Simulation summary

Calculations on Sr2ThZrN4 (P2/m) with r2SCAN shifted to the HSE06 gap yield a static refractive index n(0) of 2.76, an optical dielectric constant of 7.60, an optical constant n at 589 nm of 2.97, a zero-frequency electronic birefringence Δn(0) of 0.253, a birefringence (λ = 589 nm) of 0.297 and a direct absorption onset at α = 1 μm⁻¹ of 1.08 eV.